Computed values

r2SCAN + SOC run on AgAl2CuTe4 in I-42m, tetragonal (remark: The undoped crystal's own electrons and holes change the coefficient by 10 μV/K or more up to 10¹⁸ per cm³ at 900 K, and the second set's often at heavier doping and lower temperature too. Those values hang on the gap, and on giving electrons and holes the same relaxation time. r2SCAN usually makes a gap too narrow. HSE06 gives these bands a gap of 1.30 eV) finished: 600 K intrinsic carrier concentration = 2.9e+15 per cm³, 900 K intrinsic carrier concentration = 1.4e+17 per cm³
HSE06 + SOC run on Sc2Ir5SiB2 in P4/mbm finished: 300 K intrinsic carrier concentration = 4.6e+21 per cm³, 600 K intrinsic carrier concentration = 4.7e+21 per cm³, 900 K intrinsic carrier concentration = 4.7e+21 per cm³
HSE06 + SOC run on LaIrGe3 in I4mm finished: 300 K intrinsic carrier concentration = 2.9e+21 per cm³, 600 K intrinsic carrier concentration = 2.9e+21 per cm³, 900 K intrinsic carrier concentration = 3e+21 per cm³
HSE06 + SOC run on Bi2OS2 in Cmc21, orthorhombic finished: 900 K intrinsic carrier concentration = 2e+16 per cm³